We ran r2SCAN+rVV10 with HSE06 band edges on a film of TiN (100) (Fm-3m) on CaHI (001) (P4/nmm) (remark: this method failed a lab check: a barrier's change between two metals on one substrate) and found that its electron injection barrier is 0.219 eV and its hole injection barrier is 3.69 eV. When monolayer α-In2Se3 (tetrahedral In down) on Y(0001) is calculated with r2SCAN+rVV10 with HSE06 band edges (remark: the sheet didn't stay whole; this method failed a lab check: a barrier's change between two contacts, against spectra), the electron injection barrier is 0.334 eV and the hole injection barrier is 1.204 eV. We ran r2SCAN+rVV10 with HSE06 band edges on a film of Nb<sub>3</sub>Sn (110) (Pm-3n) on HfS<sub>3</sub> (001) (P2<sub>1</sub>/m) (remark: this method failed a lab check: a barrier's change between two metals on one substrate) and found that its electron injection barrier is 0.102 eV and its hole injection barrier is 1.84 eV. When Cmcm TiSi2(010) on R-3c Ba3W2O9(01-12) is calculated with r2SCAN+rVV10 with HSE06 band edges (remark: this method failed a lab check: a barrier's change between two metals on one substrate), the electron injection barrier is 0.46 eV and the hole injection barrier is 4.47 eV. We ran r2SCAN+rVV10 with HSE06 band edges on a film of NdGa<sub>2</sub> (10-12) (P6/mmm) on SrZrO<sub>3</sub> (100) (Pm-3m) (remark: this method failed a lab check: a barrier's change between two metals on one substrate; 4f levels left out) and found that its electron injection barrier is 0.96 eV and its hole injection barrier is 3.89 eV. We ran r2SCAN+rVV10 with HSE06 band edges on the 1L-α-In<sub>2</sub>Se<sub>3</sub> (tetrahedral In down)/HfTe<sub>2</sub> interface (remark: this method failed a lab check: a barrier's change between two contacts, against spectra) and found that its electron injection barrier is 0.915 eV and its hole injection barrier is 0.623 eV. When Ca2In on SiGe(110) is calculated with r2SCAN with HSE06 band edges (remark: this method failed its lab check), the electron injection barrier is 0.58 eV and the hole injection barrier is 0.46 eV. We ran r2SCAN with HSE06 band edges on H-terminated diamond (110) covered by YPt<sub>3</sub> (remark: this method failed its lab check) and found that its electron injection barrier is 4.77 eV and its hole injection barrier is 0.52 eV. When zircon-type ZrSiO<sub>4</sub> (101) covered by Bi (0001) is calculated with r2SCAN+rVV10 with HSE06 band edges, the electron injection barrier is 3.35 eV. When Fm-3m Ag(111) on R-3m SrCN2(11-20), fit 3 is calculated with r2SCAN+rVV10 with HSE06 band edges (remark: this method failed a lab check: a barrier's change between two metals on one substrate), the electron injection barrier is 2.41 eV and the hole injection barrier is 2.00 eV. We ran r2SCAN+rVV10 with HSE06 band edges on P63/m Ti3Se4(10-10) on Pnma YScO3(110) (remark: this method failed a lab check: a barrier's change between two metals on one substrate) and found that its electron injection barrier is 2.22 eV and its hole injection barrier is 4.08 eV. We ran r2SCAN+rVV10 with HSE06 band edges on Sr-terminated orthorhombic perovskite-type SrZrO<sub>3</sub> (010) covered by CuAu (101) and found that its electron injection barrier is 3.07 eV.